DFT results

| Compound | Space group | Theory | net magnetic moment μ [μB per atom] |
|---|---|---|---|
| Ga1 In1 Se2 | R3m, No. 160 | r2SCAN+rVV10 | 0.00 |
| Sn2OF5 | C2/m | PBE | 0.00 |
| NaZnAs | P63/mmc | r2SCAN | 0.00 |
| scandium oxyiodide | P2₁/c, No. 14 | r2SCAN+D4 | 0.00 |
| Li8Fe3N6 | C2/c | r2SCAN | 0.00 |
| Hg1 I4 Na2 | I-42m, No. 121 | r2SCAN+rVV10 | 0.00 |
| KBCl4 | I41/a | r2SCAN+rVV10 | 0.00 |
| Ac3CuGeO7 | P63 | r2SCAN | 0.00 |
| Ir1 Sb1 Zr1 | F-43m, No. 216 | r2SCAN | 0.00 |
| Cu2 In1 Ti2 | P4/mbm, No. 127 | r2SCAN | 0.00 |
| SnBr2 | Pnma | optB86b-vdW | 0.00 |
| yttrium oxytungstate | Cm, No. 8 | r2SCAN | 0.00 |
| Ga6 Pt7 Sc4 | R-3m, No. 166 | r2SCAN | 0.00 |
| F6 Fe1 V1 | Imma, No. 74 | r2SCAN+U | 0.00 |
| TiRu2Zn | Fm-3m | r2SCAN | 0.00 |
| Ca1 Ga1 | Cmcm, No. 63 | r2SCAN | 0.00 |
| CdSb2Br2 | P-3m1 | r2SCAN+D4 | 0.00 |
| NaOH·H₂O | Pc, No. 7 | rev-vdW-DF2 | 0.00 |
| Y2ZrO4Te | P4/mmm | r2SCAN | 0.00 |
| B1 Cl2 Zr2 | P-3m1, No. 164 | r2SCAN+rVV10 | 0.00 |
| Mg5SiAs2 | R-3m | r2SCAN | 0.00 |
| S1 Se1 Sn1 | P2₁/m, No. 11 | r2SCAN | 0.00 |
| As1 Cs3 Hg1 S1 | P6₃mc, No. 186 | r2SCAN+rVV10 | 0.00 |
| I6 P1 Sb1 | R3, No. 146 | r2SCAN+rVV10 | 0.00 |